Computed values

formula & symmetry & case & functional & remark & result \\
\hline
anglesite (lead(II) sulfate) & - & - & revPBE+D3 & D3 may have made this false & calculated bandgap energy 4.10 eV \\
Ba5MgSc2Mo2O15 & R-3m & - & HSE & - & calculated bandgap energy 3.30 eV \\
(100)-oriented Ba4Zr3TiO12 surface & I4mm & Ba4O4 termination above Zr3TiO8, from the bulk band edges & r²SCAN & - & CBM depth below vacuum 0.63 eV \\
WVS3Te & P3m1 & - & GGA-PBEsol & - & magnetic moment per atom 0.11 μB per atom \\